We ran r²SCAN on Sc3SnS6 (space group R-3) (at 300 K) and found that its lattice contribution to the thermal conductivity along a within one grain of size 100 nm is 2.1 W/(m·K), its intragrain lattice thermal conductivity along b for a grain size of 100 nm is 2.1 W/(m·K) and its c-axis lattice thermal conductivity of a single 100 nm grain is 2.3 W/(m·K). When trigonal Mo5HfY18O36 (space group P-3) is calculated with r2SCAN+U, the formation energy per atom is -3.52 eV/atom. When trigonal ordered Cd0.625Hg0.375S (space group P3m1) (P3m1 order with 38% unlike pairs) is calculated with r²SCAN, the formation energy per atom is -0.57 eV/atom. When the La-vacancy pair (La_Al–V_Al) in corundum (Al2O3) is calculated with r²SCAN (remark: La_Al–v_Al(0) can rearrange into a lower defect; the host may rearrange around La_Al–v_Al(0); La_Al–v_Al can rearrange into a lower defect; v_Al can rearrange into a lower defect), the binding energy of the complex for La_Al (q = 0) + V_Al (q = 0) ⇌ (La_Al–V_Al) (q = 0) (positive means attraction) is 2.12 eV. When monoclinic HfSnO3 (space group P2_1/m) is calculated with TPSSh, the calculated band-gap energy is 2.34 eV. We ran r2SCAN + spin-orbit coupling on rock-salt CaSe (space group Fm-3m) and found that its spin-orbit split-off energy is 0.40 eV, its spin splitting ΔEVB is 0.00 meV, its k-linear spin-splitting coefficient of the valence band is 0.00 eV Å, its magnitude of the conduction-band spin splitting is 0.00 meV and its SOC-induced spin-splitting parameter α (conduction band) is 0.00 eV Å. We ran r²SCAN on hexagonal AlGaYb (space group P6_3/mmc) and found that its D(EF) is 0.66 per eV per atom. When hexagonal GaCuU (space group P6_3/mmc) is calculated with r²SCAN, the ratio of absorption cross-section to particle volume for a small sphere suspended in water at wavelengths of 400 to 700 nm is 12 μm²/μm³ and the ratio of absorption cross-section to particle volume for a small sphere suspended in water at wavelengths of 700 to 1350 nm is 4.1 μm²/μm³. When K2AcLuSe4 (space group P2/m) is calculated with MACE-MPA-0 (machine-learned potential), the B0 is 33 GPa. We ran r2SCAN+D3(BJ)+SOC on Li2ReCl6 (space group R-3) and found that its largest on-site spin moment is 2.429 Bohr magnetons and its magnitude of the largest atomic orbital magnetic moment is 0.037 Bohr magnetons. When Ti replacing vanadium in monoclinic V2O9Se2 (space group P2_1/c) (site 4e at 0.39 0.13 0.63, in the growth that favours it most) is calculated with r2SCAN+rVV10 with HSE06 band edges, the defect formation energy with EF halfway between the VBM and CBM is 1.66 eV. When a random alloy of Sc0.25Y0.75VO4 (space group I41/amd) is calculated with HSE06, the calculated fundamental gap including spin–orbit effects is 4.38 eV and the calculated bowing parameter b of the energy gap is 0.17 eV. We ran N12 on KTlS (space group P3m1) and found that its lowest ω_opt(Γ) (< 0 if imaginary) is 78.13 cm⁻¹, its orientationally averaged electronic relative permittivity εr,∞ is 5.268, its directionally averaged long-wavelength refractive index is 2.295 and its birefringence Δn (ne − no) is -0.253. We ran r2SCAN+U shifted to the HSE06 gap on monoclinic Cr2P5O15 (space group P2/c) and found that its refractive index along the b axis at 589 nm is 1.41, its principal refractive index at 589 nm (24° from a) is 1.65 and its refractive index n for 589 nm light polarised at 41° to the c axis is 1.67. We ran r2SCAN+U on monoclinic V2CoO5 (space group C2/c) and found that its highest magnetic moment on any atom is 2.60 Bohr magnetons, its saturation magnetic polarisation Js is 0.60 T and its energy by which FM order is favored over the best competing order is 2 meV per magnetic atom. We ran r2SCAN+rVV10 on the (101) surface of CsBaAsSe4 (space group Pnma) and found that its surface energy γ is 0.33 J/m2.